We ran r2SCAN meta-GGA on LaAl2In3Te6 (space group Cm) and found that its cell volume is 763.2 Å³, its number of atoms in the cell is 24 and its volume per atom is 31.80 Å³. When LaAu2Ge2 (space group I4/mmm) is calculated with DFT (PBEsol), the cell volume (10 atoms) is 203.9 Å³ and the volume per atom is 20.39 Å³. When In5P3As2 (space group Cm) is calculated with DFT (PBEsol), the cell volume is 529.7 Å³ and the number of formula units Z is 2. When SiSSe (space group C2/m) is calculated with HSE06+D3, the cell volume is 337.7 Å³ and the number of atoms in the cell is 12. We ran SevenNet-l3i5 (machine-learned potential) on Co8GeSi7 (space group R3) and found that its cell volume (hexagonal axes) is 531.9 Å³ and its number of formula units Z is 3. When PbVO3Cl (space group Pnma) is calculated with HSE06 hybrid DFT, the cell volume is 412.3 Å³, the number of formula units Z is 4 and the volume per atom is 17.18 Å³. When C11b Ti2Pd is calculated with PET-OMAD-S (machine-learned potential), the cell volume (Z = 2) is 93.20 Å³ and the volume per atom is 15.53 Å³. We ran DFT (PBE) on TiWO5 (space group Pmn21) and found that its cell volume (14 atoms) is 189.7 Å³. We ran r2SCAN meta-GGA on beta-Ge3N4 (space group P6_3/m) and found that its cell volume is 172.6 Å³, its number of formula units Z is 2 and its volume per atom is 12.33 Å³. When HfSc2Au (space group P4/mmm) is calculated with r2SCAN meta-GGA, the cell volume (Z = 1) is 85.31 Å³. We ran SevenNet-l3i5 (machine-learned potential) on InGaAl2O6 (space group R3) and found that its cell volume (hexagonal axes) is 303.0 Å³ and its number of formula units Z is 3. When Sr2TiSnO6 (space group P4/mmm) is calculated with DFT-LDA, the cell volume is 122.9 Å³ and the number of atoms in the cell is 10. We ran r2SCAN meta-GGA on Mo10B4AsP (space group I422) and found that its cell volume (32 atoms) is 402.8 Å³. We ran rSCAN on AlCu3 (space group P4/mmm) and found that its cell volume is 48.45 Å³ and its number of formula units Z is 1. When Pd3Te8 (space group R-3) is calculated with r2SCAN meta-GGA, the cell volume (hexagonal axes) is 846.1 Å³ and the number of formula units Z is 3. We ran MACE-MPA-0 (machine-learned potential) on Tl4IrS4 (space group C2/m) and found that its cell volume (18 atoms) is 457.9 Å³. We ran PET-OMat-S (machine-learned potential) on galena (PbS) (space group Fm-3m) and found that its cell volume (8 atoms) is 216.3 Å³. When macedonite (PbTiO3) is calculated with DFT-LDA, the cell volume (Z = 1) is 60.23 Å³. When CuZnS2 (space group R3m) is calculated with r2SCAN meta-GGA, the cell volume (hexagonal axes, 12 atoms) is 220.4 Å³ and the volume per atom is 18.37 Å³. We ran r2SCAN meta-GGA on CaPtTe (space group I41md) and found that its cell volume (12 atoms) is 299.7 Å³ and its volume per atom is 24.98 Å³. We ran DFT-LDA on TiRu2Al5 (space group Pmmm) and found that its cell volume (8 atoms) is 111.5 Å³. We ran DFT (PBEsol) on GdS2 (space group P21/c) and found that its cell volume is 236.9 Å³ and its number of formula units Z is 4. We ran DFT (PBEsol) on Ca4Au4Si3Ge (space group R3) and found that its cell volume (hexagonal axes) is 801.1 Å³ and its number of formula units Z is 3. When Li2CoCrS4 (space group C2/m) is calculated with r2SCAN meta-GGA, the cell volume is 240.0 Å³ and the number of formula units Z is 2. We ran r2SCAN meta-GGA on TiSi3TaC5 (space group P3m1) and found that its cell volume (Z = 1) is 116.9 Å³. When K5NaP2 (space group P3m1) is calculated with r2SCAN+rVV10, the cell volume is 261.8 Å³ and the number of formula units Z is 1. When NbCoRhPt (space group Pmmm) is calculated with r2SCAN meta-GGA, the cell volume (Z = 1) is 56.84 Å³. We ran r2SCAN0 on Cs2HfF6 (space group P-3m1) and found that its cell volume (9 atoms) is 175.1 Å³. When BaLaAlO4 (space group I4mm) is calculated with SevenNet-l3i5 (machine-learned potential) (remark: doubtful: it relaxed to a cell whose proportions differ from the given one's by over 8%), the cell volume (Z = 2) is 199.4 Å³. When ZrTi3Se8 (space group C222) is calculated with DFT (PBE), the cell volume is 576.7 Å³, the number of formula units Z is 2 and the volume per atom is 24.03 Å³. We ran PET-OMat-S (machine-learned potential) on Hg2Zn3TeS2Se2 (space group Pm) and found that its cell volume is 520.0 Å³ and its number of formula units Z is 2. We ran BEEF-vdW on MnCo2Ir2ZnGa2 (space group P4mm) and found that its cell volume (Z = 1) is 104.8 Å³.